First-principles data

Sc2MnSi3 (space group P63/mmc) by r²SCAN -> EFG tensor eigenvalue V_zz for Sc -0.10 ×10²¹ V/m², Sc-site field-gradient asymmetry parameter 0.00, absolute value of eQV_zz/h at the scandium nucleus 0.541 MHz, Sc NQR frequency ν_NQR (highest line) 0.116 MHz, EFG tensor eigenvalue V_zz for Mn -1.45 ×10²¹ V/m², Mn-site field-gradient asymmetry parameter 0.00
ordered YGa1.5Al1.5 (space group Pmmm) by r²SCAN -> calculated band gap 0.0 eV